Computed values

Calculations on W3MoO12 [#47] with r²SCAN yield a unit cell volume of 220.2 Å³, a number of atoms in the cell of 16 and a volume per atom of 13.76 Å³.

Calculations on bismoclite (BiOCl) with HSE06+D3 yield a unit cell volume (Z = 2) of 112.7 Å³.

With r2SCAN+rVV10, we obtain for K2TiTeS2 [#63] a unit cell volume of 677.3 Å³ and a number of formula units Z of 4.

Calculations on Sr2Bi3F13 [#8] with GGA-PBE yield a unit cell volume (Z = 2) of 581.8 Å³.